DFT results

Calculations on Nb2O3 (C2/c) with r2SCAN yield a Nb 4d PDOS at E_F (states/eV/Nb atom) of 0.42 and an O 2p PDOS at E_F (states/eV/O atom) of 0.068.
With r2SCAN, we obtain for Ag5Li5Sr2 (Pmmm) a Sr 4d PDOS at E_F (states/eV/Sr atom) of 0.66 and an Ag 4d PDOS at E_F (states/eV/Ag atom) of 0.026.
With r2SCAN, we obtain for LaNiSb2 (I4/mmm) a La 5d PDOS at E_F (states/eV/La atom) of 0.56, a La 4f PDOS at E_F (states/eV/La atom) of 0.13, a Ni 3d PDOS at E_F (states/eV/Ni atom) of 0.92, a Sb 5s PDOS at E_F (states/eV/Sb atom) of 0.031 and a Sb 5p PDOS at E_F (states/eV/Sb atom) of 0.44.
Calculations on Ni2Pt (Pnma) with r2SCAN yield a Ni 3d PDOS at E_F (states/eV/Ni atom) of 0.73 and a Pt 5d PDOS at E_F (states/eV/Pt atom) of 0.36.
With r2SCAN, we obtain for Y2Ni3 (Fdd2) an Y 4d PDOS at E_F (states/eV/Y atom) of 0.63 and a Ni 3d PDOS at E_F (states/eV/Ni atom) of 0.46.
With r²SCAN+rVV10, we obtain for La4Cu3Bi8 (P-4m2) a La 5d PDOS at E_F (states/eV/La atom) of 0.28, a La 4f PDOS at E_F (states/eV/La atom) of 0.10, a Cu 3d PDOS at E_F (states/eV/Cu atom) of 0.097, a Bi 6s PDOS at E_F (states/eV/Bi atom) of 0.023 and a Bi 6p PDOS at E_F (states/eV/Bi atom) of 0.40.
With r2SCAN, we obtain for FeGeO (Amm2) a Fe 3d PDOS at E_F (states/eV/Fe atom) of 0.45, a Ge 4s PDOS at E_F (states/eV/Ge atom) of 0.054, a Ge 4p PDOS at E_F (states/eV/Ge atom) of 0.20 and an O 2p PDOS at E_F (states/eV/O atom) of 0.074.
Calculations on Co2PdSc6 (Immm) with r2SCAN yield a Sc 3d PDOS at E_F (states/eV/Sc atom) of 0.89, a Co 3d PDOS at E_F (states/eV/Co atom) of 0.53 and a Pd 4d PDOS at E_F (states/eV/Pd atom) of 0.11.
With r2SCAN, we obtain for PdAgAu14 (Amm2) a Pd 4d PDOS at E_F (states/eV/Pd atom) of 0.39, an Ag 4d PDOS at E_F (states/eV/Ag atom) of 0.060 and an Au 5d PDOS at E_F (states/eV/Au atom) of 0.11.
Calculations on Cu8YZn4 (I4/mmm) with r2SCAN yield an Y 4d PDOS at E_F (states/eV/Y atom) of 0.94, a Cu 3d PDOS at E_F (states/eV/Cu atom) of 0.086 and a Zn 3d PDOS at E_F (states/eV/Zn atom) of 0.010.
With r2SCAN, we obtain for AgGa8Pd2 (C2/m) a Pd 4d PDOS at E_F (states/eV/Pd atom) of 0.15, an Ag 4d PDOS at E_F (states/eV/Ag atom) of 0.066, a Ga 4s PDOS at E_F (states/eV/Ga atom) of 0.085 and a Ga 4p PDOS at E_F (states/eV/Ga atom) of 0.20.
With r2SCAN, we obtain for Fe5Ir6Rh (Cmmm) a Fe 3d PDOS at E_F (states/eV/Fe atom) of 0.32, a Rh 4d PDOS at E_F (states/eV/Rh atom) of 0.66 and an Ir 5d PDOS at E_F (states/eV/Ir atom) of 0.55.
Calculations on CaInMgPt (Cmc21) with r2SCAN yield a Ca 3d PDOS at E_F (states/eV/Ca atom) of 0.31, a Pt 5d PDOS at E_F (states/eV/Pt atom) of 0.17, an In 5s PDOS at E_F (states/eV/In atom) of 0.041 and an In 5p PDOS at E_F (states/eV/In atom) of 0.60.
Calculations on Ag3Ca6Zn (P21/m) with r2SCAN yield a Ca 3d PDOS at E_F (states/eV/Ca atom) of 0.58, an Ag 4d PDOS at E_F (states/eV/Ag atom) of 0.023 and a Zn 3d PDOS at E_F (states/eV/Zn atom) of 0.006.
Calculations on Sn2Sr (P63mc) with r2SCAN yield a Sr 4d PDOS at E_F (states/eV/Sr atom) of 0.035, a Sn 5s PDOS at E_F (states/eV/Sn atom) of 0.022 and a Sn 5p PDOS at E_F (states/eV/Sn atom) of 0.051.
With r²SCAN+rVV10, we obtain for CoPtS4 (C2/m) a Co 3d PDOS at E_F (states/eV/Co atom) of 0.39, a Pt 5d PDOS at E_F (states/eV/Pt atom) of 0.11 and a S 3p PDOS at E_F (states/eV/S atom) of 0.22.
Calculations on OPd2Y6 (P21/c) with r2SCAN yield an Y 4d PDOS at E_F (states/eV/Y atom) of 1.00, a Pd 4d PDOS at E_F (states/eV/Pd atom) of 0.14 and an O 2p PDOS at E_F (states/eV/O atom) of 0.033.
Calculations on Ag8Al4Zn (C2/m) with r2SCAN yield an Ag 4d PDOS at E_F (states/eV/Ag atom) of 0.050, a Zn 3d PDOS at E_F (states/eV/Zn atom) of 0.009 and an Al 3p PDOS at E_F (states/eV/Al atom) of 0.42.
With r2SCAN, we obtain for CaInRh2 (P4/mmm) a Ca 3d PDOS at E_F (states/eV/Ca atom) of 0.096, a Rh 4d PDOS at E_F (states/eV/Rh atom) of 0.52, an In 5s PDOS at E_F (states/eV/In atom) of 0.020 and an In 5p PDOS at E_F (states/eV/In atom) of 0.23.
With r2SCAN, we obtain for Ca4Rh (Pm-3m) a Ca 3d PDOS at E_F (states/eV/Ca atom) of 0.56 and a Rh 4d PDOS at E_F (states/eV/Rh atom) of 0.22.
With r2SCAN, we obtain for Ga4LaMn (Pmma) a La 5d PDOS at E_F (states/eV/La atom) of 0.37, a La 4f PDOS at E_F (states/eV/La atom) of 0.078, a Mn 3d PDOS at E_F (states/eV/Mn atom) of 0.57, a Ga 4s PDOS at E_F (states/eV/Ga atom) of 0.041 and a Ga 4p PDOS at E_F (states/eV/Ga atom) of 0.19.
Calculations on S2Te4Zr3 (P3m1) with r²SCAN+rVV10 yield a Zr 4d PDOS at E_F (states/eV/Zr atom) of 0.23, a Te 5s PDOS at E_F (states/eV/Te atom) of 0.003, a Te 5p PDOS at E_F (states/eV/Te atom) of 0.074 and a S 3p PDOS at E_F (states/eV/S atom) of 0.013.
With r2SCAN, we obtain for MgPtTiZn (F-43m) a Ti 3d PDOS at E_F (states/eV/Ti atom) of 1.33, a Pt 5d PDOS at E_F (states/eV/Pt atom) of 0.18 and a Zn 3d PDOS at E_F (states/eV/Zn atom) of 0.017.
With r2SCAN, we obtain for Al2MnY6 (P-62m) an Y 4d PDOS at E_F (states/eV/Y atom) of 0.62, a Mn 3d PDOS at E_F (states/eV/Mn atom) of 0.35 and an Al 3p PDOS at E_F (states/eV/Al atom) of 0.35.
With r2SCAN, we obtain for Ta4Mn3Co (Pmmm) a Ta 5d PDOS at E_F (states/eV/Ta atom) of 0.22, a Mn 3d PDOS at E_F (states/eV/Mn atom) of 0.24 and a Co 3d PDOS at E_F (states/eV/Co atom) of 0.18.
With r2SCAN, we obtain for CmIr2 (Fd-3m) a Cm-6d N(E_F) in states per eV per Cm atom of 0.24, a Cm-5f N(E_F) in states per eV per Cm atom of 0.045 and an Ir 5d PDOS at E_F (states/eV/Ir atom) of 0.49.
With r2SCAN, we obtain for CSn2Ti6 (P-3m1) a Ti 3d PDOS at E_F (states/eV/Ti atom) of 0.78, a Sn 5s PDOS at E_F (states/eV/Sn atom) of 0.003, a Sn 5p PDOS at E_F (states/eV/Sn atom) of 0.053 and a C 2p PDOS at E_F (states/eV/C atom) of 0.048.
Calculations on MgPd5Te (P4/mmm) with r2SCAN yield a Pd 4d PDOS at E_F (states/eV/Pd atom) of 0.24, a Te 5s PDOS at E_F (states/eV/Te atom) of 0.022 and a Te 5p PDOS at E_F (states/eV/Te atom) of 0.49.
Calculations on CuNb6Ru5 (Immm) with r2SCAN yield a Nb 4d PDOS at E_F (states/eV/Nb atom) of 1.01, a Ru 4d PDOS at E_F (states/eV/Ru atom) of 0.72 and a Cu 3d PDOS at E_F (states/eV/Cu atom) of 0.16.
Calculations on In3La10Sn3 (P-62m) with r2SCAN yield a La 5d PDOS at E_F (states/eV/La atom) of 0.57, a La 4f PDOS at E_F (states/eV/La atom) of 0.063, an In 5s PDOS at E_F (states/eV/In atom) of 0.008, an In 5p PDOS at E_F (states/eV/In atom) of 0.97, a Sn 5s PDOS at E_F (states/eV/Sn atom) of 0.012 and a Sn 5p PDOS at E_F (states/eV/Sn atom) of 0.29.
Calculations on C2Hf4InSi (P-6m2) with r2SCAN yield a Hf 5d PDOS at E_F (states/eV/Hf atom) of 0.49, an In 5s PDOS at E_F (states/eV/In atom) of 0.023, an In 5p PDOS at E_F (states/eV/In atom) of 0.15, a Si 3p PDOS at E_F (states/eV/Si atom) of 0.29 and a C 2p PDOS at E_F (states/eV/C atom) of 0.054.
With r2SCAN, we obtain for BCo2Fe2La (Cmm2) a La 5d PDOS at E_F (states/eV/La atom) of 0.27, a La 4f PDOS at E_F (states/eV/La atom) of 0.059, a Fe 3d PDOS at E_F (states/eV/Fe atom) of 0.31, a Co 3d PDOS at E_F (states/eV/Co atom) of 0.65 and a B 2p PDOS at E_F (states/eV/B atom) of 0.15.